DFT results

When TaTi3Rh4Cu16 (P-43m) is calculated with DFT-r2SCAN, the volume is 12.6 Å³ per atom.